First-principles data

Formula  Symmetry  Case  Functional  Largest shift of a host atom [Å]
GaAs  Cmc21  neutral H interstitial, under +1% of biaxial strain in the (10-10) plane, 32-atom cell  GGA-PBEsol  0.504
HfTa2Si6  C222  neutral N interstitial, 36-atom supercell  r²SCAN  0.297
LiAsF6  R-3  neutral F interstitial, 32-atom cell  GGA-PBEsol  0.441
ordered Ga0.2Al0.8As  Cm  neutral interstitial Al, 30-atom supercell  GGA-PBE  0.201
Fe  I4/mmm  neutral N interstitial, 32-atom supercell  GGA-PBE  0.129
TaWSSe3  P3m1  neutral Se interstitial, 24-atom cell  PBE+D3(BJ)  1.223
wurtzite AlN  P63mc  neutral O interstitial, 36-atom cell  GGA-PBE  0.545
L12 Ni3Fe  -  neutral B interstitial, 32-atom supercell  GGA-PBE  0.132
B3 ZnO  -  neutral Li interstitial, 32-atom supercell  GGA-PBE  0.146